{"formula": "RhMnV6", "sg": "#38", "xc": "r²SCAN + spin-orbit coupling", "orbital moment μL of Rh for b-axis magnetisation [μ_B]": 0.009, "Rh orbital magnetic moment (spin quantization axis along a) [μ_B]": 0.008}